First-principles data

Formula  Symmetry  Functional  Result
NiAs-type molybdenum mononitride  P6_3/mmc  PET-MAD-S 1.6 (machine-learned potential)  unit cell volume 40.00 Å³; number of formula units Z 2
Eu3In2P4  Pnnm  RPBE  unit cell volume (Z = 2) 475.6 Å³
TaMoS3Te  P3m1  rVV10  conventional cell volume 126.1 Å³; number of atoms in the cell 6
cubic CoMn3  Pm-3m  PET-OMAD-S (machine-learned potential)  unit-cell volume 40.64 Å³; number of atoms in the cell 4
Ta2VN3  P-6  DFT-PBEsol  cell volume (6 atoms) 63.27 Å³
monoclinic NbTa2AsO10  Cm  PET-OMat-S (machine-learned potential)  cell volume (Z = 2) 370.3 Å³
hcp gold  -  DFT-PBEsol  conventional cell volume 34.04 Å³; number of atoms in the cell 2
MgCd3Se4  P-43m  DFT-r2SCAN  volume of the unit cell 225.3 Å³; number of formula units Z 1; volume per atom 28.16 Å³